Calculated properties

- NiAs-type beryllium telluride: GFN1-xTB (tight binding) unit cell volume (Z = 2) 71.12 Å³, volume per atom 17.78 Å³
- Pt2Mo (space group Fd-3m, no. 227): DFT-r2SCAN unit cell volume (24 atoms) 383.1 Å³
- SrH4N2 (space group I41/amd): DFT-HSE06 unit cell volume (28 atoms) 333.4 Å³
- TaW3 (space group P4/mmm): EAM (force field) unit cell volume (4 atoms) 65.09 Å³, volume per atom 16.27 Å³